crystal & space group & theory & result \\
\hline
Ni$_2$PdPtGe$_4$ & Pm & SevenNet-l3i5 (machine-learned potential) & unit-cell volume (Z = 1) 121.1 Å³ \\
Ag$_5$PtSc$_6$ & Immm & DFT-r2SCAN & unit-cell volume 467.5 Å³; number of atoms in the cell 24; volume per atom 19.48 Å³ \\
Sn$_3$Pd$_2$Cu$_6$Sb & Pmm2 & DFT-PBEsol & unit-cell volume (Z = 1) 204.3 Å³ \\
chalcopyrite CdGeP$_2$ & - & DFT-HSE06 & unit-cell volume (16 atoms) 359.7 Å³ \\
TiPtO$_4$ & I4$_1$md & DFT-r2SCAN & unit-cell volume (Z = 4) 256.8 Å³ \\
Ga4PAsSb2 & Amm2 & DFT-r2SCAN & unit-cell volume (16 atoms) 400.0 Å³ \\
Al$_2$HgMg$_4$Se$_8$ & P2 & DFT-r2SCAN & unit-cell volume (Z = 1) 393.6 Å³; volume per atom 26.24 Å³ \\
YIn$_3$Sc$_2$N$_6$ & P3m1 & MACE-MPA-0 (machine-learned potential) & unit-cell volume (Z = 1) 153.9 Å³ \\
Al$_4$P$_2$AsSb & P$\bar{4}$2m & DFT-PBEsol & unit-cell volume 184.7 Å³; number of formula units Z 1 \\
Ti$_2$Sr$_2$Sb$_2$OF$_2$ & I4/mmm & DFT-r2SCAN & unit-cell volume (18 atoms) 355.2 Å³; volume per atom 19.73 Å³ \\
ilmenite-type ZnGeO$_3$ & R$\bar{3}$ & DFT-PBEsol & unit-cell volume (hexagonal axes, Z = 6) 297.2 Å³ \\
rock-salt LaSb & Fm$\bar{3}$m & revPBE+D3(BJ)-ATM & unit-cell volume 268.3 Å³; number of atoms in the cell 8; volume per atom 33.53 Å³ \\
BAl$_3$PSb$_3$ & R3m & DFT (LDA) & unit-cell volume (hexagonal axes) 583.2 Å³; number of formula units Z 3 \\
Cr$_2$TiGeC$_2$ & P6$_3$/mmc & DFT-r2SCAN & unit-cell volume 135.5 Å³; number of formula units Z 2 \\
Eu5Nb4O16(AsO4) & I41/a & DFT-r2SCAN & unit-cell volume (120 atoms) 1534 Å³; volume per atom 12.78 Å³ \\
TiCuNi2 & R3m & DFT-PBEsol & unit-cell volume (hexagonal axes) 142.6 Å³; number of atoms in the cell 12; volume per atom 11.88 Å³ \\
Nb2Mo3N5 & P-6m2 & PET-MAD-S 1.6 (machine-learned potential) & unit-cell volume 104.2 Å³; number of formula units Z 1 \\
SnWTe$_4$ & P3m1 & rVV10 & unit-cell volume 181.1 Å³; number of formula units Z 1 \\
TiSi$_2$N$_4$ & P2$_1$/m & DFT-r2SCAN & unit-cell volume 160.9 Å³; number of atoms in the cell 14 \\
Gd3Am2O10 & C2/m & DFT-r2SCAN & unit-cell volume (30 atoms) 387.3 Å³ \\
HgAgSI & Pmma & r²SCAN+rVV10 & unit-cell volume 459.0 Å³; number of formula units Z 4; volume per atom 28.69 Å³ \\
Ca$_3$GeAs & Pm$\bar{3}$m & PW91 & unit-cell volume (5 atoms) 165.1 Å³ \\
Al$_2$RhTi & P$\bar{6}$m2 & PET-OMAD-S (machine-learned potential) & unit-cell volume 59.65 Å³; number of formula units Z 1; volume per atom 14.91 Å³ \\
Pt$_4$Sc$_4$MgLi$_3$ & P$\bar{1}$ & PET-MAD-S 1.6 (machine-learned potential) & unit-cell volume 209.0 Å³; number of formula units Z 1 \\
Sn$_2$IrLa & Cmcm & DFT-r2SCAN & unit-cell volume (Z = 4) 401.3 Å³ \\
PtPd$_3$GeSi$_3$ & P4mm & DFT-HSE06 & unit-cell volume 117.2 Å³; number of formula units Z 1 \\
Ta4Nb3 & I4/mmm & mBEEF & unit-cell volume (Z = 2) 243.6 Å³ \\
AgIO$_3$ & P6$_3$ & DFT-PBEsol & unit-cell volume (Z = 2) 161.8 Å³ \\
MnI$_2$ & Ibam & HSE06+D3 & unit-cell volume 444.4 Å³; number of formula units Z 4; volume per atom 37.03 Å³ \\
VCdO$_3$ & Pnma & PBE+U & unit-cell volume 284.6 Å³; number of formula units Z 4 \\
ZnAu$_7$ & Fm$\bar{3}$m & DFT-r2SCAN & unit-cell volume (32 atoms) 549.1 Å³; volume per atom 17.16 Å³ \\
Ru3CoAl4 & I4/mmm & SevenNet-l3i5 (machine-learned potential) & unit-cell volume 210.9 Å³; number of atoms in the cell 16; volume per atom 13.18 Å³ \\